Simulation summary

Sr2CoO2Cl2 in I4/mmm
functional: HSE
magnitude of the largest Co magnetic moment within atomic spheres: 2.52 μB

Mn2FeTi3(PO4)6 in R3
functional: HSE
magnitude of the largest Mn magnetic moment within atomic spheres: 4.36 μB
magnitude of the largest Fe magnetic moment within atomic spheres: 3.47 μB

Na3UI2Cl6 in C2/m
functional: HSE
magnitude of the largest U magnetic moment within atomic spheres: 1.08 μB

CsCu2PtCl8 in R-3
functional: HSE
magnitude of the largest Cu magnetic moment within atomic spheres: 0.39 μB
magnitude of the largest Pt magnetic moment within atomic spheres: 0.11 μB

Y2CoCrO6 in P21/c
functional: HSE
magnitude of the largest Cr magnetic moment within atomic spheres: 2.41 μB

Cs2IrCl2F4 in I4/mmm
functional: HSE
magnitude of the largest Ir magnetic moment within atomic spheres: 0.55 μB

SrIrF6 in C2/m
functional: HSE
magnitude of the largest Ir magnetic moment within atomic spheres: 0.54 μB

NaNiTc2O8 in C2/m
functional: HSE
magnitude of the largest Ni magnetic moment within atomic spheres: 1.66 μB
magnitude of the largest Tc magnetic moment within atomic spheres: 0.20 μB

Cs2CoTeO6 in C2/m
functional: HSE
magnitude of the largest Co magnetic moment within atomic spheres: 1.08 μB

Ti2(SO4)3 in P-1
functional: HSE
magnitude of the largest Ti magnetic moment within atomic spheres: 0.73 μB

La2Cu2O5 in P-1
functional: HSE
magnitude of the largest Cu magnetic moment within atomic spheres: 0.70 μB
magnitude of the largest O magnetic moment within atomic spheres: 0.15 μB

CsNaMoBr6 in P312
functional: HSE
magnitude of the largest Mo magnetic moment within atomic spheres: 1.52 μB